DFT results

- SrScPd2Al4 [Amm2]: DFT-r2SCAN energy above hull (E_hull) 91 meV atom⁻¹, cohesive energy of the solid 4.20 eV/atom, electronic DOS g(EF) 0.55 per eV per atom, γ_bare 10.40 mJ/(mol K²), mass per unit volume 4.87 g/cm3
- Mg2GaSi [Amm2]: DFT-r2SCAN energy above hull (E_hull) 46 meV atom⁻¹, cohesive energy of the solid 2.86 eV/atom, electronic DOS g(EF) 0.16 per eV per atom, γ_bare 1.48 mJ/(mol K²), mass per unit volume 3.17 g/cm3
- V6CoNi [Pm-3]: DFT-r2SCAN energy above hull (E_hull) 3 meV atom⁻¹, cohesive energy of the solid 4.84 eV/atom, electronic DOS g(EF) 0.98 per eV per atom, γ_bare 18.40 mJ/(mol K²), mass per unit volume 7.11 g/cm3
- YMoC2 [Pnma]: DFT-r2SCAN energy above hull (E_hull) 29 meV atom⁻¹, cohesive energy of the solid 6.61 eV/atom, electronic DOS g(EF) 0.33 per eV per atom, γ_bare 3.12 mJ/(mol K²), mass per unit volume 6.66 g/cm3